r2SCAN+rVV10 run on Rb2Pt (Fm-3m) finished: cell volume V = 468.5 Å³, number of formula units Z = 4
r2SCAN+rVV10 run on GaAs finished: cell volume V (8 atoms) = 180.0 Å³